Q: What does r2SCAN meta-GGA give for LaNi₂Sb₂ in C2/m?
A: The average Bader charge of La is 1.53 e, the average Bader charge of Ni is -0.35 e and the average Bader charge of Sb is -0.42 e.

Task: estimate the r2SCAN+rVV10 result for the (001) surface plane of C₉H₄FeN₂O₄ in P2₁/c (outermost layer H (out of CH₂), subsurface N (out of CN), C (out of CH), H (out of CH), C (out of CN), N, CH (out of CH₂) and C).
Answer: outward relaxation of surface H atoms relative to the slab center 0.22 Å

Q: What does r2SCAN with HSE06 band edges give for a Ca monovacancy (V_{Ca}) in Sr₄CaO₅ in I4/m (at the allowed chemical potentials that minimize its formation energy)?
A: The defect formation energy at the valence band maximum (q = +2) is 3.01 eV, the defect formation energy at the valence band maximum (q = -1) is 3.78 eV and the defect formation energy at the valence band maximum (q = -2) is 4.94 eV.

Task: estimate the HSE06 hybrid DFT result for C₁₃H₁₁BrN₂O in P1̄.
Answer: computed energy band gap 3.53 eV

Q: What does r2SCAN meta-GGA give for YCu₂GeAs in I4mm (constrained to the YRu₂GeAs lattice) (remark: without LO-TO splitting)?
A: The highest Γ-point phonon frequency is 256 cm^-1.

Task: estimate the r2SCAN+rVV10 result for MnSb(101̄0)/SrIn₂P₂(101̄0) (remark: this method failed a lab check: work of separation).
Answer: ideal work of separation (W_sep) 0.554 J/m^2

Q: What does r2SCAN+rVV10 give for Pm-3m Ba3SnO(110) on I-43d Bi4Ge3O12(110)?
A: The closest atomic contact across the interface is 2.48 Å and the dipole potential step across the interface is -2.61 eV.

Q: What does G₀W₀@HSE06 give for rhombohedral bismuth telluride (geometry optimized at the r²SCAN+rVV10 level)?
A: The computed smallest direct gap is 0.93 eV.
Experiment gives it a smallest direct gap of 0.18 eV.

Task: estimate the r2SCAN meta-GGA result for LiGdHfO₄ in Pnma.
Answer: mean atomic volume 12.1 Å^3/atom

Q: What does r2SCAN meta-GGA give for NdNiSb₂ in P4/nmm?
A: The electron occupation of the 5d subshell per neodymium atom is 2.3, the occupied Nd 5d band centre relative to EF is -2.61 eV, the electron occupation of the 3d subshell per nickel atom is 9.0, the occupied Ni 3d band centre relative to EF is -1.75 eV, the electron occupation of the 5s subshell per antimony atom is 1.6 and the occupied Sb 5s band centre relative to EF is -9.66 eV.

Q: What does r2SCAN meta-GGA give for ThNiIn in P6̄2m?
A: The distance between the nearest nickel and indium atoms is 2.73 Å and the distance between the nearest thorium and nickel atoms is 3.02 Å.

Q: What does r2SCAN with HSE06 band edges give for a F atom occupying an O lattice site (F_{O}) in indium antimonate (InSbO₄) in P2₁/c (Wyck. 4e, frac. coords 0.17 0.17 0.37, defect's lowest-energy growth limit)?
A: The defect formation energy at the valence band maximum (q = +1) is -2.30 eV and the defect formation energy at the valence band maximum (q = 0) is 0.41 eV.

Q: What does DFT (PBEsol) give for Y₂PdMn₃Ga₄ in P4̄m2?
A: The min. optical phonon freq. at Γ (imag. as negative) is 68.01 cm^-1.

Task: estimate the r2SCAN with HSE06 band edges result for a Cl atom occupying an O lattice site (Cl_{O}) in V₂Te₂O₉ in P2₁/c (4e site (0.19, 0.64, 0.95)).
Answer: number of unpaired electrons in the +1 charge state 0.00 and number of unpaired electrons in the 0 charge state 1

Q: What does r2SCAN meta-GGA give for LuGa(BO3)2 in R-3?
A: The electron occupation of the 4p subshell per gallium atom is 0.8, the normalized first moment of the occupied Ga 4p projected density of states about the VBM is -4.46 eV, the electron occupation of the 2p subshell per boron atom is 1.0, the normalized first moment of the occupied B 2p projected density of states about the VBM is -4.45 eV, the electron occupation of the 2p subshell per oxygen atom is 4.9 and the normalized first moment of the occupied O 2p projected density of states about the VBM is -2.77 eV.

Q: What does DD-PBE0 give for AsTeF in P63mc?
A: The computed energy band gap is 1.69 eV.

Task: estimate the HSE06 hybrid DFT result for Rb₂Fe(SO₄)₂·6H₂O Tutton salt.
Answer: maximum absolute site-projected moment within Fe spheres 3.49 μB

Task: estimate the r2SCAN+rVV10 result for amorphous Hf67Ga27Zr6 oxide (remark: a learned potential made the glass).
Answer: ρ 8.19 g cm⁻³

Task: estimate the r2SCAN meta-GGA result for AlSi in P2₁/m.
Answer: mean atomic volume 18.9 Å^3/atom

Q: What does rev-vdW-DF2 give for Ga₂SeS in P3̄m1?
A: The energy per unit area required to peel a layer from the bulk is 16.1 meV/Å².

Q: What does r2SCAN meta-GGA give for ZrMoAl in Amm2?
A: The plasma energy is 2.30 eV, the root-mean-square Fermi velocity is 2.04 ×10⁵ m/s, the ρ0λ product is 21.1 ×10⁻¹⁶ Ω m², the lowest Drude plasma frequency is 2.20 eV, the Drude plasma energy (maximum over directions) is 2.35 eV and the resistivity × MFP along the best axis is 20.3 ×10⁻¹⁶ Ω m².

Q: What does DFT (PBEsol) give for YBO₂Se in Cmc2₁ (+1.2% strain applied along the [010] axis)?
A: The mean atomic volume is 19.3 Å^3/atom.

Q: What does r2SCAN meta-GGA give for Sr₅Al₃F₁₉ in I4/m?
A: The electron effective mass in the ab plane is 0.56 m0 and the electron effective mass along c is 0.59 m0.

Q: What does r2SCAN+rVV10 give for arsenic trifluoride (AsF₃) in Pna2₁?
A: The mh* (∥ b) is 1.7 m0, the c-axis hole effective mass is 1.8 m0 and the hole effective mass along the a axis is 2.9 m0.

Q: What does r2SCAN+U give for Na₂ZnCoF₆ in P2₁/c?
A: The shear modulus μ is 34.6 GPa, the Young modulus is 90.5 GPa, the Poisson's ratio (μ) is 0.31, the mass density is 4.06 g cm⁻³, the bulk modulus (K) is 77.5 GPa and the elastic anisotropy (universal index) is 0.18.

Task: estimate the HSE06 hybrid DFT result for Na₃RuBr₇ in Cm.
Answer: computed energy band gap 1.57 eV

Q: What does r2SCAN meta-GGA give for ZrCrAl₅ in P4/mmm?
A: The electron occupation of the 4d subshell per zirconium atom is 3.4, the occupied Zr 4d band centre relative to EF is -2.62 eV, the electron occupation of the 3d subshell per chromium atom is 5.4, the occupied Cr 3d band centre relative to EF is -2.06 eV, the electron occupation of the 3p subshell per aluminum atom is 2.1 and the occupied Al 3p band centre relative to EF is -3.55 eV.

Task: estimate the HSE06 + SOC result for Ag₂TeS in Cmc2₁.
Answer: undoped c-axis Seebeck coefficient at 300 K -89 μV K⁻¹, undoped c-axis Seebeck coefficient at 600 K -133 μV K⁻¹ and undoped c-axis Seebeck coefficient at 900 K -152 μV K⁻¹

Task: estimate the DFT (PBEsol) result for HfCr₃C₂N₂ in C2/m.
Answer: enthalpy of formation -0.44 eV/atom

Task: estimate the GW (G₀W₀@r2SCAN) result for alpha-lithium iodate.
Answer: computed energy band gap 6.26 eV
Experimentally, LiIO3 (P63) has a band gap of 4.37 eV (298 K).

Task: estimate the HSE06, as a correction to r2SCAN+rVV10 result for the (100) surface plane of Cu₂ZnSiSe₂S₂ in C2.
Answer: surface ionisation energy calculated with HSE06 5.25 eV and E_vac − E_CBM (HSE06, most stable face) 3.15 eV

Task: estimate the r2SCAN meta-GGA result for LaNi2Cu10 in Fmmm.
Answer: zz component of the La electric-field-gradient tensor in its principal axis system -1.46 ×10²¹ V/m², asymmetry parameter of the electric field gradient at La 0.45, magnitude of CQ(La) 7.26 MHz, highest ν_NQR(La) 1.52 MHz, zz component of the Ni electric-field-gradient tensor in its principal axis system 3.31 ×10²¹ V/m² and asymmetry parameter of the electric field gradient at Ni 0.86